| compound | space group | theory | effective mass of electrons [m_e] |
|---|---|---|---|
| Bi$_{2}$BaO$_{4}$ | R$\bar{3}$m | r²SCAN+rVV10 | 0.66 |